DFT results

According to DFT (r2SCAN), CuScZrSe₄ (copper scandium zirconium selenide) (Imma, orthorhombic) has a Cv (T = 50 K) of 56.7 J/(mol K), a Cv (T = 100 K) of 118.3 J/(mol K), a Cv (T = 200 K) of 156.8 J/(mol K), a Cv (T = 298 K) of 165.9 J/(mol K), a Cv (T = 600 K) of 172.2 J/(mol K) and a Cv (T = 1000 K) of 173.6 J/(mol K). According to DFT (r2SCAN), NaTmS2 (R-3m) has a Cv (T = 50 K) of 24.0 J/(mol K), a Cv (T = 100 K) of 58.4 J/(mol K), a Cv (T = 200 K) of 85.2 J/(mol K), a Cv (T = 298 K) of 92.8 J/(mol K), a Cv (T = 600 K) of 98.0 J/(mol K) and a Cv (T = 1000 K) of 99.2 J/(mol K). At the r2SCAN+rVV10 level, Bi₂Sb₂S₃ (R-3m, rhombohedral) shows a Cv (T = 50 K) of 74.9 J/(mol K), a Cv (T = 100 K) of 127.4 J/(mol K), a Cv (T = 200 K) of 159.6 J/(mol K), a Cv (T = 298 K) of 167.3 J/(mol K), a Cv (T = 600 K) of 172.9 J/(mol K) and a Cv (T = 1000 K) of 173.6 J/(mol K). According to r2SCAN+rVV10, CdSnSbAs (I212121) has a Cv (T = 50 K) of 43.6 J/(mol K), a Cv (T = 100 K) of 74.0 J/(mol K), a Cv (T = 200 K) of 91.6 J/(mol K), a Cv (T = 298 K) of 96.0 J/(mol K), a Cv (T = 600 K) of 98.8 J/(mol K) and a Cv (T = 1000 K) of 99.6 J/(mol K). According to r2SCAN+rVV10, La₄N₂S₃ (C2/m, monoclinic) has a Cv (T = 50 K) of 56.7 J/(mol K), a Cv (T = 100 K) of 123.3 J/(mol K), a Cv (T = 200 K) of 180.9 J/(mol K), a Cv (T = 298 K) of 201.6 J/(mol K), a Cv (T = 600 K) of 217.8 J/(mol K) and a Cv (T = 1000 K) of 222.3 J/(mol K). At the DFT (r2SCAN) level, Bi₄MnS₇ (bismuth manganese sulfide) (C2/m, monoclinic) shows a Cv (T = 50 K) of 116 J/(mol K), a Cv (T = 100 K) of 202 J/(mol K), a Cv (T = 200 K) of 265 J/(mol K), a Cv (T = 298 K) of 283 J/(mol K), a Cv (T = 600 K) of 295 J/(mol K) and a Cv (T = 1000 K) of 298 J/(mol K). According to r2SCAN+rVV10, MnN₂Se₂ (C2/m, monoclinic) has a Cv (T = 50 K) of 47.5 J/(mol K), a Cv (T = 100 K) of 83.5 J/(mol K), a Cv (T = 200 K) of 105.5 J/(mol K), a Cv (T = 298 K) of 111.0 J/(mol K), a Cv (T = 600 K) of 116.0 J/(mol K) and a Cv (T = 1000 K) of 119.5 J/(mol K). At the DFT (r2SCAN) level, Sm2Sn2O7 (Fd-3m) shows a Cv (T = 50 K) of 35 J/(mol K), a Cv (T = 100 K) of 92 J/(mol K), a Cv (T = 200 K) of 173 J/(mol K), a Cv (T = 298 K) of 214 J/(mol K), a Cv (T = 600 K) of 256 J/(mol K) and a Cv (T = 1000 K) of 267 J/(mol K).